Task: estimate the r²SCAN result for Ni5AlB2 (space group Immm).
Answer: lightness in the CIE L*a*b* color space 78, redness (a*) 5, CIELAB b* (+ yellow, − blue) 5 and chroma C* 6

Task: estimate the HSE06 result for Al replacing Ge in Ge7Si25 (space group P1) (site at 1.0 0.99 0.25, multiplicity 1, Wyckoff letter a).
Answer: (-1/0) charge transition level above the VBM 0.03 eV and (-1/0) charge transition level below the CBM 1.03 eV

Q: What does PBEsol give for K2Rb2CdP2 (space group R3m) (remark: doubtful)?
A: The ε_∞ (isotropic average) is 5.019 and the mean long-wavelength refractive index is 2.240.

Task: estimate the r²SCAN result for Ba2PdAu3Ga4 (space group P-4m2).
Answer: D(E_F) with spin-orbit interaction 0.53 per eV per atom

Q: What does PBEsol give for Pb2AlNbO6 (space group P4/mmm)?
A: The incompressibility is 185 GPa.

Q: What does r²SCAN give for Sr3In2Sn4 (space group C2/m) (remark: metallic, and in good metals electrons carry most of the heat)?
A: The K/μ is 1.96, the longitudinal sound velocity v_L is 3.38 km s⁻¹, the shear-wave speed c_s is 1.86 km s⁻¹, the mean sound velocity v_m is 2.08 km s⁻¹, the Debye temperature (Θ_D) is 195 K and the minimum lattice contribution to the thermal conductivity is 0.39 W/(m·K).

Task: estimate the r²SCAN result for Sr2Au (space group Cmc2_1).
Answer: daylight transmission at 10 nm thickness 51 %, spectral width of the hyperbolic regime 0.00 eV and average interband dielectric loss factor ε″ over the 800–2500 nm band 26

Q: What does PBEsol+SOC give for CoPt4Ni (space group P4/mmm)?
A: The magnetic moment is 0.60 μB per atom.

Task: estimate the HSE06 result for Li2HfI6 (space group R-3).
Answer: calculated E_g (direct) 3.09 eV, calculated E_g (with SOC) 2.60 eV and calculated lowest direct bandgap including spin-orbit interaction 2.68 eV

Task: estimate the PET-MAD-S 1.6 (machine-learned potential) result for BAl3PSb3 (space group R3m).
Answer: frequency of the lowest Γ-point optical mode (negative values denote imaginary frequencies) 43.30 cm^-1

Task: estimate the r²SCAN result for CrPd12Zn3 (space group P4/mmm).
Answer: calculated VBM–CBM gap 0.00 eV

Task: estimate the r²SCAN result for Ti2CrIr (space group P4/mmm).
Answer: n(Ti 3d) per atom summed over filled states 2.9, E_F-referenced center of mass of the occupied Ti 3d partial DOS -2.10 eV, n(Cr 3d) per atom summed over filled states 5.2, E_F-referenced center of mass of the occupied Cr 3d partial DOS -1.55 eV, n(Ir 5d) per atom summed over filled states 8.0 and E_F-referenced center of mass of the occupied Ir 5d partial DOS -3.69 eV

Q: What does r²SCAN give for TaW3 (space group Cmcm)?
A: The rigidity modulus is 130 GPa, the Young modulus is 338 GPa, the Poisson coefficient is 0.31, the mass density is 18.6 g/cc, the bulk modulus is 292 GPa and the universal anisotropy index A^U is 0.08.

Q: What does r²SCAN give for Sr3Hf2ZrAs6 (space group C2/m)?
A: The EFG V_zz (Hf) is -4.11 ×10²¹ V/m², the EFG asymmetry parameter η at the Hf site is 0.00, the Hf quadrupolar coupling constant C_Q (absolute value) is 335 MHz, the highest nuclear quadrupole resonance frequency of hafnium is 71.7 MHz, the EFG V_zz (Zr) is -1.62 ×10²¹ V/m² and the EFG asymmetry parameter η at the Zr site is 0.04.

Task: estimate the HSE06+SOC result for electrons in Cu2HfSeS2 (space group C2/m).
Answer: S at carrier concentration 1e+18 cm⁻³ and T = 600 K -587 μV K⁻¹, S at carrier concentration 1e+19 cm⁻³ and T = 600 K -390 μV K⁻¹, S at carrier concentration 1e+20 cm⁻³ and T = 600 K -203 μV K⁻¹ and S at carrier concentration 1e+21 cm⁻³ and T = 600 K -45 μV K⁻¹

Q: What does r2SCAN+U give for Ti3V2W(PO4)6 (space group R3)?
A: The magnetic moment on the tungsten atom is 1.44 Bohr magnetons.

When unstrained SrTa2O6 (orthorhombic, Pnma) is measured, the band gap is 4.4 eV.
Q: What does BEEF-vdW give for SrTa2O6 (strontium metatantalate) (space group C2/m) (biaxial ε_∥ = +0.5%, (100) plane)?
A: The calculated minimum direct band gap is 4.176 eV.

Task: estimate the r²SCAN result for NiZr24W7N48 (space group Cm).
Answer: rigidity modulus 81 GPa and Young modulus 212 GPa

Q: What does r2SCAN+SOC give for holes in CuGa5S8 (space group P-42m)?
A: The S at carrier concentration 1e+18 cm⁻³ and T = 600 K is 755 μV K⁻¹, the S at carrier concentration 1e+19 cm⁻³ and T = 600 K is 556 μV K⁻¹, the S at carrier concentration 1e+20 cm⁻³ and T = 600 K is 358 μV K⁻¹ and the S at carrier concentration 1e+21 cm⁻³ and T = 600 K is 162 μV K⁻¹.

Task: estimate the HSE06 result for chalcopyrite magnesium germanium phosphide (temperature: 100).
Answer: phonon thermal conductivity in the direction of highest conductivity at 100 K from HSE06 Boltzmann transport calculations 118.37 W/(m·K), average isotopically pure lattice thermal conductivity at 100 K (BTE, HSE06) 141.76 W/(m·K), four-phonon scattering rate normalized to the total rate for heat-carrying phonons at 100 K (BTE at the HSE06 level) 1.1 %, thermal-conductivity-weighted median phonon mean free path at 100 K from HSE06 BTE calculations 1746.1 nm, a-axis lattice thermal conductivity at 100 K (BTE, HSE06) 105.36 W/(m·K) and b-axis lattice thermal conductivity at 100 K (HSE06, phonon BTE) 105.36 W/(m·K)

Q: What does r2SCAN+rVV10 give for Cs5SnAs2P (space group P21/c)?
A: The calculated VBM–CBM gap is 0.91 eV.

Q: What does r²SCAN give for PrTm3S6 (space group P2_1/m)?
A: The hole effective mass at 3° from [10−1] is 0.35 m₀, the effective mass of holes in the b direction is 1.4 m₀ and the hole effective mass at 5° from [101] is 1.9 m₀.

Task: estimate the r2SCAN+rVV10 with HSE06 band edges result for Pt(111)/rock salt-type LiF(110).
Answer: φ_Bn 7.39 eV

Task: estimate the r2SCAN+SOC result for holes in CdAl4P4Se (space group R3m).
Answer: maximum PF/τ at 300 K with a Seebeck coefficient of at least 100 μV/K in magnitude 2.7 ×10¹⁰ W/(m K² s) and maximum PF/τ at 600 K with a Seebeck coefficient of at least 100 μV/K in magnitude 12 ×10¹⁰ W/(m K² s)

Task: estimate the r2SCAN+SOC result for holes in Na4TiO4 (space group P-1) (remark: The holes are so heavy that they may hop rather than move in bands, which the calculation assumes).
Answer: peak τ-scaled power factor σS²/τ at 300 K 5.3 ×10¹⁰ W/(m K² s) and peak τ-scaled power factor σS²/τ at 600 K 6.7 ×10¹⁰ W/(m K² s)

Q: What does r²SCAN give for Rb2TeO4 (rubidium tellurate) (space group I4/mmm)?
A: The frequency of the lowest Γ-point optical mode (negative values denote imaginary frequencies) is 99.18 cm^-1, the average κ_L at 300 K is 5.484 W/(m·K), the κ_lat ⊥ c at 300 K is 7.348 W/(m·K) and the isotropic average of the lattice thermal conductivity tensor at 300 K in the absence of isotopic disorder is 5.519 W/(m·K).

Q: What does EAM (force field) give for Ta3Ni (space group Pm-3n) (remark: without LO-TO splitting)?
A: The highest optical phonon frequency at Γ is 242 cm^-1.

Task: estimate the the study of adsorption in HSE06 (starting from r2SCAN+rVV10's structures) result for BaHfSe3(100) surface (space group Pnma) (slab: large).
Answer: E_ads of CO (HSE06) -0.63 eV

Q: What does r²SCAN give for Pd5Se (space group C2/m)?
A: The hyperbolic window width ΔE is 0.00 eV, the C*_ab is 4, the CIE 1976 lightness (L*) is 81, the CIELAB a* is 1, the b* is 4 and the minimum principal-axis plasma energy ħω_p,min is 3.59 eV.

Task: estimate the r²SCAN result for CaLa3Au2 (space group Pmc2_1).
Answer: formation energy per atom -0.62 eV per atom

Q: What does r2SCAN+rVV10 shifted to the HSE06 gap give for C8H8Br2N4O2Re (space group C2/c)?
A: The calculated onset–gap separation (E_onset − E_gap) is 0.05 eV, the direct optical absorption onset E_onset at 10 μm⁻¹ is 3.44 eV, the direct contribution to the absorption coefficient at 589 nm is 0.00 per μm and the ideal PCE at 0.5 μm absorber thickness (direct transitions only) is 16.3 %.

Q: What does GW (G0W0 from r2SCAN) give for ordered Mg0.125Cd0.875O (space group P3m1)?
A: The QP weight at the VBM is 0.69 and the QP renormalization factor Z_CBM is 0.77.